Simulation summary

## Ag5CuBi2 (Pmm2)
PET-MAD-S 1.6 (machine-learned potential) results
unit-cell volume: 159.2 Å³
number of atoms in the cell: 8

## ZnIn2SnP4 (I-42m)
DFT-r2SCAN results
conventional cell volume (16 atoms): 386.6 Å³

## Bi2InS4 (R-3m)
r²SCAN+rVV10 results
volume of the unit cell (hexagonal axes, Z = 3): 525.8 Å³
volume per atom: 25.04 Å³

## Y2AgSn (P4/mmm)
DFT-r2SCAN results
cell volume V: 101.3 Å³
number of atoms in the cell: 4
volume per atom: 25.33 Å³

## Al3PSb2 (P3m1)
DFT-r2SCAN results
unit cell volume (12 atoms): 316.0 Å³

## MgSiAs2 (magnesium silicon arsenide) (Pna21)
MACE-MPA-0 (machine-learned potential) results
unit-cell volume: 388.2 Å³
number of formula units Z: 4

## Cs (Im-3m)
PET-OMAD-S (machine-learned potential) results
unit cell volume (2 atoms): 218.3 Å³

## Ta3Cr2Mo4 (P-3m1)
MACE-MPA-0 (machine-learned potential) results
unit cell volume (9 atoms): 140.5 Å³
volume per atom: 15.61 Å³

## Li3Zn (Fm-3m)
MACE-MPA-0 (machine-learned potential) results
unit-cell volume: 266.7 Å³
number of formula units Z: 4

## Al3BC7Zr6 (R3m)
DFT-r2SCAN results
unit-cell volume (hexagonal axes, 51 atoms): 654.3 Å³

## CuAuIn2 (Cmmm)
DFT-PBEsol results
unit cell volume (24 atoms): 493.5 Å³

## Ga4La2O9 (Pbam)
DFT-r2SCAN results
volume of the unit cell: 395.7 Å³
number of formula units Z: 2

## Sb2B4O8(C2O4) (P1)
r²SCAN+rVV10 results
volume of the conventional unit cell: 249.2 Å³
number of atoms in the cell: 20
volume per atom: 12.46 Å³

## CaCr4Zn8 (I4/mmm)
DFT-PBE results
volume of the unit cell (26 atoms): 415.7 Å³
volume per atom: 15.99 Å³

## Ba2CdZn7 (P-4m2)
DFT-PBEsol results
unit cell volume (10 atoms): 218.9 Å³

## Ba2InSn (Cm)
DFT-PBEsol results
remark: doubtful: it relaxed to a cell whose proportions differ from the given one's by over 8%
volume of the unit cell (Z = 2): 355.2 Å³
volume per atom: 44.40 Å³

## dhcp Al (P63/mmc)
DFT (LDA) results
volume of the conventional unit cell: 63.65 Å³
number of atoms in the cell: 4
volume per atom: 15.91 Å³

## Li4NiO16P4V3 (Pm)
r²SCAN+U results
volume of the conventional unit cell (Z = 1): 287.3 Å³

## MgO10V4 (P-1)
r²SCAN+U results
volume of the unit cell: 182.0 Å³
number of formula units Z: 1

## As6BGa5 (P3m1)
DFT (LDA) results
conventional cell volume (12 atoms): 251.8 Å³
volume per atom: 20.98 Å³

## As6BeZn8 (P21)
r²SCANh results
unit-cell volume (30 atoms): 562.2 Å³

## KAlMo2O8 (P-3m1)
DFT-HSE06 results
volume of the conventional unit cell: 193.5 Å³
number of atoms in the cell: 12
volume per atom: 16.12 Å³

## B7N6P (I-4m2)
DFT-PBEsol results
cell volume: 183.5 Å³
number of formula units Z: 2
volume per atom: 6.555 Å³

## As5Co3NiSb3 (Pm)
DFT-PBE results
unit-cell volume: 213.4 Å³
number of atoms in the cell: 12

## CuF3Hf15O45Sr16 (P1)
DFT-r2SCAN results
unit cell volume (80 atoms): 1098 Å³

## Au2Ca2Hg (P4/mbm)
r²SCAN+rVV10 results
unit-cell volume: 237.9 Å³
number of atoms in the cell: 10

## chalcopyrite CuInSe2 (I-42d)
DFT-HSE06 results
volume of the conventional unit cell: 398.1 Å³
number of formula units Z: 4
volume per atom: 24.88 Å³

## CsNO2 (caesium nitrite) (P3121)
DFT-r2SCAN results
unit cell volume (12 atoms): 240.6 Å³
volume per atom: 20.05 Å³

## Cr2MoRu (R-3m)
DFT-PBEsol results
unit cell volume (hexagonal axes, Z = 3): 154.3 Å³

## GaN3Sc2 (P-3m1)
DFT (LDA) results
cell volume (Z = 1): 62.25 Å³
volume per atom: 10.38 Å³

## tetragonal zinc(II) fluoride
DFT-r2SCAN results
unit cell volume: 69.50 Å³
number of atoms in the cell: 6

## Ba2Zn3 (R-3m)
DFT-HSE06 results
unit cell volume (hexagonal axes): 520.6 Å³
number of atoms in the cell: 15
volume per atom: 34.70 Å³